At the DFT (PBEsol) level, hexagonal AgAu₃In₃Pd₂ [P-62m] (remark: doubtful) shows a density of states within about 0.2 eV of the Fermi level of 0.332 states/eV per atom.